Simulation summary

TiV<sub>2</sub>Au<sub>2</sub>C<sub>2</sub> [#166] by r2SCAN -> cell volume (hexagonal axes, Z = 3) 265.4 Å³, volume per atom 12.64 Å³
Hf2Ru [P-3m1] by SevenNet-l3i5 (machine-learned potential) -> cell volume 112.8 Å³, number of atoms in the cell 6
PdNiSn6 [P-1] by PBEsol -> cell volume 187.2 Å³, number of formula units Z 1
MgZnS<sub>2</sub> [#166] by r2SCAN+D3(BJ) -> cell volume (hexagonal axes) 267.3 Å³, number of formula units Z 3
Dy<sub>6</sub>Co<sub>2</sub>Ga [#71] by r2SCAN -> cell volume 860.8 Å³, number of formula units Z 4
Ti<sub>2</sub>AgHg [#123] by optB86b-vdW -> cell volume (Z = 1) 69.52 Å³
Pb2O(TeO3) [C2/m] by r2SCAN -> cell volume (28 atoms) 558.3 Å³, volume per atom 19.94 Å³
Mg6S5Te [C2] by PBEsol -> cell volume 577.9 Å³, number of formula units Z 2